Calculations on BaYPt2Zn2 in P-3m1 with r²SCAN yield a n(Zn 3d) per atom summed over filled states of 10 and an occupied Zn 3d band center relative to the Fermi level of -7.41 eV.